First-principles data

Task: estimate the DFT-PBEsol result for MnNi4Pt (space group C2/m, no. 12) (remark: another spin order may be lower).
Answer: net moment per formula unit 5.70 μB

Q: What does r2SCAN+SOC give for CoPt2Sc3 (space group P4/mmm, no. 123) (remark: another spin order may be lower)?
A: The net moment per formula unit is 0.88 μB.

Task: estimate the RPBE result for CeClO4W (space group Pc, no. 7).
Answer: net moment per formula unit 0.75 μB

Task: estimate the r2SCAN+U result for CoPO4 (space group Cc).
Answer: net moment per formula unit 0.00 μB

Q: What does r2SCAN+U give for NiO3Tc (space group R32, no. 155)?
A: The net moment per formula unit is 0.00 μB.

Q: What does DFT-PBE give for IrPtSi2Tm (space group P4/nmm, no. 129) (remark: 4f moments left out)?
A: The net moment per formula unit is 0.00 μB.

Task: estimate the DFT (LDA) result for Sr2RuPbO6 (space group P4/mmm) (remark: doubtful: the run may have ended in a false, metastable or unconverged electronic or spin state).
Answer: net moment per formula unit 0.00 μB

Task: estimate the DFT-r2SCAN result for Nb2TiV (space group P4/mmm, no. 123).
Answer: net moment per formula unit 0.00 μB

Q: What does optB88-vdW give for Bi2HgPo2Te2 (space group R-3m, no. 166)?
A: The net moment per formula unit is 0.00 μB.

Q: What does DFT-r2SCAN give for Y6Te5S (space group C2/m)?
A: The net moment per formula unit is 0.00 μB.

Q: What does DFT-r2SCAN give for Cd2BeO3 (space group Cmc21)?
A: The net moment per formula unit is 0.00 μB.

Q: What does DFT-r2SCAN give for LiRu2W (space group Fm-3m, no. 225)?
A: The net moment per formula unit is 0.00 μB.

Q: What does DFT-r2SCAN give for Ag2SiTe3 (space group Imm2, no. 44)?
A: The net moment per formula unit is 0.00 μB.

Q: What does DFT-HSE06 give for half-Heusler PtSnU (remark: other calculations of this phase find no net moment)?
A: The net moment per formula unit is 2.09 μB.

Q: What does DFT-r2SCAN give for Ba4Sr3Zn (space group P4/mmm)?
A: The net moment per formula unit is 0.33 μB.

Q: What does DFT-PBEsol give for CdMn2Te3 (space group P3m1, no. 156)?
A: The net moment per formula unit is 0.00 μB.

Q: What does DFT-r2SCAN give for Si3SrW5 (space group I4/mmm, no. 139)?
A: The net moment per formula unit is 0.00 μB.

Task: estimate the DFT-PBEsol result for C2N3Ru2W3 (space group P-6m2, no. 187).
Answer: net moment per formula unit 0.43 μB

Task: estimate the r2SCAN+rVV10 result for BrMo3S3 (space group R-3, no. 148).
Answer: net moment per formula unit 0.00 μB

Task: estimate the r2SCAN+rVV10 result for Nb2O10Sr5 (space group Pc, no. 7).
Answer: net moment per formula unit 0.00 μB

Q: What does DFT-r2SCAN give for GaGd2O7Ta (space group Imma, no. 74)?
A: The net moment per formula unit is 0.00 μB.

Q: What does DFT-PBEsol give for NiPt3Pd8Tl4 (space group I4/mmm)?
A: The net moment per formula unit is 0.45 μB.

Task: estimate the DFT-r2SCAN result for Li2BeCl4 (space group R-3).
Answer: net moment per formula unit 0.00 μB

Task: estimate the PBE0 result for SrPb3F8 (space group R-3m).
Answer: net moment per formula unit 0.00 μB